Computed values

Formula  Space group  Method  Energy offset ΔE to the next same-spin valence band [eV]
monoclinic Ca$_2$CoPoO$_6$  No. 14  r²SCAN+U  0.00
hexagonal CsTiAt$_3$  No. 194  r²SCAN+rVV10  0.00
monoclinic Li$_2$PuSbSe$_4$  No. 10  r2SCAN  0.16
trigonal Fr$_3$Ag$_2$F$_9$  No. 164  r2SCAN  0.00
orthorhombic ZnMn$_2$F$_6$  No. 58  r²SCAN+U  0.00
orthorhombic Sr$_2$CmO$_4$  No. 55  r2SCAN  0.00
KTl2PuF6  C2/m  r2SCAN  0.21
Na4MnGe2Se6  C2  r2SCAN  0.03
monoclinic K$_2$Cu$_2$PaS$_4$  No. 12  r2SCAN  1.19
Rb3LiPtO4  C2/c  r2SCAN  0.12
tetragonal SnNbMoO$_6$  No. 102  r²SCAN+U  0.18
tetragonal MgFeAlO$_4$  No. 91  r²SCAN+U  0.02
tetragonal MnTaWO$_6$  No. 102  r²SCAN+U  0.04
Ra3Fe2CmO9  P-3m1  r²SCAN+U  0.00
orthorhombic LiGdO$_2$  No. 62  r2SCAN  0.00
orthorhombic MnIn$_2$TeO$_8$  No. 65  r²SCAN+U  0.22